Computed values

Crystal & Theory & Remark & Result \\
\hline
a-Si$_{0.6}$Zn$_{0.4}$O$_{1.6}$/4H-SiC heterojunction & r2SCAN with hybrid band edges & a learned potential made the glass; this method failed a lab check: barrier for electrons & conduction band offset (Si$_{0.6}$Zn$_{0.4}$O$_{1.6}$ relative to 4H-SiC) 1.007 eV \\
a-Ba$_2$La$_2$O$_5$/4H-SiC heterojunction & r2SCAN with hybrid band edges & a learned potential made the glass; this method failed a lab check: barrier for electrons & conduction band offset (Ba$_2$La$_2$O$_5$ relative to 4H-SiC) -0.33 eV \\
Mg(0001) on BN(0001) (layered boron nitride structure) & r2SCAN+rVV10 with HSE06 band edges & - & E$_c$ − E$_F$ at the interface 2.80 eV \\
Pt(110) [Fm-3m] contact to SnF$_4$(001) [I4/mmm], fit 2 & r2SCAN+rVV10 with HSE06 band edges & this method failed a lab check: a barrier's change between two metals on one substrate & E$_c$ − E$_F$ at the interface 0.0788 eV; E$_F$ − E$_v$ at the interface 5.46 eV \\
Pd(001) on top of scheelite-structured CaWO$_4$(001) & r2SCAN+rVV10 with HSE06 band edges & - & E$_c$ − E$_F$ at the interface 1.76 eV \\
Fm-3m Au(111) on P2/c ZnWO4(010) & r2SCAN+rVV10 with HSE06 band edges & this method failed a lab check: a barrier's change between two metals on one substrate & E$_c$ − E$_F$ at the interface 1.47 eV; E$_F$ − E$_v$ at the interface 2.87 eV \\
Au on AlGaN2(0001) & r2SCAN with HSE06 band edges & this method failed its lab check & E$_c$ − E$_F$ at the interface 1.55 eV; E$_F$ − E$_v$ at the interface 2.63 eV \\
NiZn/AlN(10-10) & r2SCAN with HSE06 band edges & this method failed its lab check & E$_c$ − E$_F$ at the interface 2.90 eV; E$_F$ − E$_v$ at the interface 2.70 eV \\
Ti$_2$N(210) [P4$_2$/mnm] contact to ZnO(10-10) [P6$_3$mc] & r2SCAN+rVV10 with HSE06 band edges & this method failed a lab check: a barrier's change between two metals on one substrate & E$_c$ − E$_F$ at the interface -0.10 eV; E$_F$ − E$_v$ at the interface 2.62 eV \\
a-Ti$_{0.6}$Sc$_{0.4}$O$_{1.8}$/4H-SiC heterojunction & r2SCAN with hybrid band edges & a learned potential made the glass; this method failed a lab check: barrier for electrons & conduction band offset (Ti$_{0.6}$Sc$_{0.4}$O$_{1.8}$ relative to 4H-SiC) -0.23 eV \\
Nb$_3$Pb/c-BN(001) & r2SCAN with HSE06 band edges & this method failed its lab check & E$_c$ − E$_F$ at the interface 3.46 eV; E$_F$ − E$_v$ at the interface 2.32 eV \\
La(0001) [P6$_3$/mmc] contact to SiO$_2$(001) [P4$_1$2$_1$2], fit 3 & r2SCAN+rVV10 with HSE06 band edges & this method failed a lab check: a barrier's change between two metals on one substrate & E$_c$ − E$_F$ at the interface 1.79 eV; E$_F$ − E$_v$ at the interface 5.76 eV \\